Calculated properties

1. Cu2BeGeS4 (space group I-42m): r²SCANh total spin moment 0.00 μB/formula unit
2. AlVSe4 (space group P2/m): HSE06 (remark: another spin order may be lower) total spin moment 0.52 μB/formula unit
3. PdBe3 (space group I4/mmm): r2SCAN total spin moment 0.00 μB/formula unit
4. K2NiO3 (space group Cmcm): r²SCAN+U total spin moment 0.00 μB/formula unit